Computed values

InAu2Mg2 [P4/mbm, #127] | r2SCAN meta-GGA | theoretical bandgap energy 0.00 eV
Zn2STe [R3m, #160], substitutional P on the S site (P_{S}) (site 1 of 2), 1 in 8 | r2SCAN meta-GGA | energy of substitution 1.70 eV
In3O3N [Ima2] | r2SCAN meta-GGA | CIE 1976 lightness 48 | a* (CIELAB colour) -1 | b* value -1 | chroma in the CIE L*a*b* colour space 2
MnCrTa2 [Fm-3m, #225] | r2SCAN meta-GGA | net magnetic moment μ 0.18 μB per atom
MoSi2(101) on a SrAu2O4(112) substrate | r2SCAN+rVV10 with HSE06 band edges (remark: this method failed a lab check: a barrier's change between two metals on one substrate) | n-type Schottky barrier 0.70 eV | p-type Schottky barrier 2.42 eV
BaSi7P10 [P1, #1], H at an interstitial site (H_{i}) | r2SCAN with HSE06 band edges (remark: further charges may be stable) | transition level (+/-) above Ev 1.35 eV | transition level (+/-) below Ec 0.03 eV
Ni5SrAs3 [Cmcm, #63] | r2SCAN meta-GGA | modulus of elasticity in shear 56.5 GPa | Young modulus 149 GPa | ν 0.31 | ρ 7.50 g/cm3 | bulk modulus 132 GPa | universal elastic anisotropy index 0.34
GaCoZr4 [P4/mcc, #124], neutral Zr-on-Ga antisite defect (Zr_{Ga}), 24-atom cell, from the pure elements | GGA-PBEsol | ΔEf 1.83 eV
In2Si4O9 [P6_3/m, #176], (10-11) facet, another cut | r2SCAN meta-GGA (remark: may be polar) | E_surf 0.94 J m⁻²
PtIr5 [P4/mmm, #123] | r2SCAN meta-GGA | real permittivity ε′ at 633 nm -25 | imaginary relative permittivity (2nk) at 633 nm 34
L11 CuPt | r2SCAN meta-GGA | elastic tensor component C11 368 GPa | elastic tensor component C12 152 GPa | elastic tensor component C13 148 GPa | elastic tensor component C33 342 GPa | elastic tensor component C44 61.2 GPa | elastic tensor component C14 -25.4 GPa
Ni3Si [I4/mmm, #139] | r2SCAN meta-GGA | silicon electric field gradient (Vzz) -0.33 ×10²¹ V/m² | silicon electric field gradient (EFG) asymmetry parameter 0.00
Ni21U2B6 [Fm-3m, #225] | r2SCAN meta-GGA | electronic density of states at the Fermi level N(EF) 0.77 per eV per atom
CrMnI4 [C2/m, #12] | r2SCAN+U+rVV10 | CBM effective mass 0.90 m_0
AsP [P2/m] | r2SCAN+rVV10 | dNN(P–P) 2.22 Å | minimum As–P interatomic distance 2.35 Å
Zn2MoO7Te [P2_1, #4] | r2SCAN meta-GGA | highest longitudinal piezoelectric constant e 0.38 C m⁻² | largest longitudinal piezoelectric modulus d 6.8 pC/N | maximum shear piezoelectric coefficient d 14.0 pC/N | absolute hydrostatic piezoelectric constant dh 2.3 pC/N | highest longitudinal piezoelectric coefficient g 74.9 mV m/N | largest squared electromechanical coupling coefficient for thickness vibration 1.3 %
Al5PdZr [P4/mmm, #123], substitutional Ni on the Pd site (Ni_{Pd}), 1 in 4 | r2SCAN meta-GGA | cell parameter a 4.191 Å | unit-cell edge length c 6.726 Å | mean distance between the dopant and its 8 nearest neighbours 2.446 Å | volumetric strain based on volume per atom -1.463 %
Sn3HgTl2Br8 [R3m, #160] | r2SCAN+rVV10 | mean Bader charge on thallium atoms 0.70 e | mean Bader charge on mercury atoms 0.00 e | mean Bader charge on tin atoms 1.18 e | mean Bader charge on bromine atoms -0.62 e
Ga2Ta3TiC2 [P3m1, #156] | r2SCAN meta-GGA | unscreened Drude ħω_p 4.00 eV | smallest principal Drude plasma energy ħω_p 2.77 eV | energy of the lowest plasmon mode 20.39 eV | fraction of incident sunlight absorbed by an opaque specimen 47 % | daylight transmittance of a 10 nm film 27 % | hyperbolic bandwidth 0.00 eV
Sr2ScGaS5 [Cmc21] | r2SCAN meta-GGA | electron Fröhlich coupling constant 1.98 | polaron binding energy E_pol (electron) 68 meV | polaron effective mass m*p (electron) 0.97 m_0 | Fröhlich α (holes) 2.56 | polaronic binding energy of a hole 90 meV
Al2GaTe3 [Cmc2_1, #36] | r2SCAN+D4 | sliding energy barrier 0.90 meV/Å^2
InYLa [I4mm, #107] | r2SCAN meta-GGA | worst-axis ρ0λ 114 ×10⁻¹⁶ Ω m²
W6Co6C [Fd-3m] | r2SCAN meta-GGA | bulk modulus K 293 GPa
SnSr3Se4 [Pmm2, #25] | r2SCAN meta-GGA (remark: signs depend on the cell's orientation) | second-harmonic generation coefficient d31 -305 pm/V | second-harmonic generation coefficient d33 -63.1 pm/V | second-harmonic generation coefficient d32 -4.99 pm/V
CuGdEuS3 [Cmcm, #63] | r2SCAN meta-GGA | europium electric field gradient (Vzz) -6.59 ×10²¹ V/m² | europium electric field gradient (EFG) asymmetry parameter 0.76 | magnitude of the Eu quadrupole coupling constant 144 MHz | highest zero-field quadrupole resonance frequency of the Eu nuclei 39.6 MHz | gadolinium electric field gradient (Vzz) 3.20 ×10²¹ V/m² | gadolinium electric field gradient (EFG) asymmetry parameter 0.56
C18H34Ge4S2 [P-1] | r2SCAN+rVV10 | mean Bader charge on germanium atoms 1.17 e | mean Bader charge on carbon atoms -0.34 e | mean Bader charge on hydrogen atoms 0.03 e | mean Bader charge on sulfur atoms 0.20 e
TlCs4F5 [I4, #79] | PET-MAD-S 1.6 (machine-learned potential) | arithmetic mean of the Voigt and Reuss shear moduli 9.92 GPa | E_Hill 26.04 GPa | single-crystal elastic constant C11 42.71 GPa | single-crystal elastic constant C12 14.18 GPa | single-crystal elastic constant C13 12.24 GPa | single-crystal elastic constant C33 45.89 GPa
Zn5Se3Te2 [Imm2, #44] | GGA-PBEsol (remark: doubtful) | average electronic part of the relative permittivity 8.225 | zero-frequency electronic refractive index (directional average) 2.868
Hf2ON2 [P1, #1], substitutional Fe on the Hf site (Fe_{Hf}), site 1a at 0.53 0.76 0.72 | r2SCAN with HSE06 band edges (remark: further charges may be stable) | emission linewidth at room temperature for hole capture by the -2 charge state 0.52 eV
substitutional W on the Ni site at the NiSi(001)/Si(001) interface, 1.12×10¹⁴ per cm² | HSE06 hybrid DFT (remark: the contact is strongly strained; a lone dopant may differ; an idealized interface; the same calculation in r2SCAN failed its lab check) | solute energy measured from the principal interface site (substitutional for Ni, third NiSi atomic plane) 0.00 eV | energy at the Ni site in bulk NiSi relative to the main interface site 1.69 eV
Ba2AgIn [P21/m] | r2SCAN meta-GGA | elastic tensor component C44 7.5 GPa | elastic tensor component C55 8.3 GPa | elastic tensor component C66 7.9 GPa | elastic tensor component C15 0.1 GPa | elastic tensor component C25 0.0 GPa | elastic tensor component C35 -1.7 GPa
Mn5Ir [Cmmm] | r2SCAN+DMFT at 600 K with a fixed double counting, paramagnetic | DMFT gap in the paramagnetic phase 0.0 eV | largest equal-time local moment along one axis in DMFT 3.46 μB | largest long-time local moment (z component, paramagnetic DMFT) 3.20 μB